Q: What does r2SCAN+rVV10 with HSE06 band edges give for I4/mcm CuAl2(110) on F-43m GaSb(110) (remark: this method failed a lab check: a barrier's change between two metals on one substrate)?
A: The electron barrier is 0.36 eV and the hole barrier is 0.26 eV.

Q: What does r2SCAN+rVV10 give for the (210) cubic Sr2GaGeO6 surface (Fm-3m, cubic)?
A: The work function is 5.76 eV.

Q: What does DFT-r2SCAN give for orthorhombic TbPS (Pnma, orthorhombic) (at 600 K)?
A: The median speed (heat carriers along the best direction) is 1.9 km/s and the median lifetime (heat carriers along the best direction) is 5.7 ps.

Task: estimate the LDA+SOC result for MgGeF4 (Amm2).
Answer: hole mass (harmonic mean over directions) 2.105 m_e

Q: What does r2SCAN+rVV10 with HSE06 band edges give for a hydrogen interstitial defect (H_{i}) in monoclinic Mg2Sn2As3P (C2, monoclinic) (in the growth that favours it most)?
A: The formation energy with Fermi level in mid gap is 1.34 eV.

Q: What does DFT-r2SCAN give for tetragonal La5Ir3 (P4/ncc, tetragonal)?
A: The mean Bader charge (La) is 1.22 e and the mean Bader charge (Ir) is -2.04 e.

Q: What does DFT-HSE06 give for orthorhombic BaYCuTe3 (Cmcm, orthorhombic)?
A: The lattice thermal conductivity in its best direction at 300 K by the Boltzmann equation in HSE06 is 2.09 W/(m K).

Task: estimate the DFT-r2SCAN result for orthorhombic CaPd2Al3 (Cmcm, orthorhombic).
Answer: reflectance (450 nm) 46 %, reflectance (550 nm) 50 %, reflectance (633 nm) 53 % and reflectance (650 nm) 54 %